Simulation summary

Formula & Space group & Case & Method & Result \\
\hline
RbCdSb & #187 & element: Rb & PBEsol, harmonic, at constant volume & constant-volume heat capacity at 298 K (PBEsol, harmonic approximation) 73.5 J/(mol K) \\
ScTiO$_{3}$ & #62 & - & r2SCAN+U, harmonic, at constant volume & C$_{V}$ at 298 K (harmonic, r²SCAN+U) 95.5 J/(mol K) \\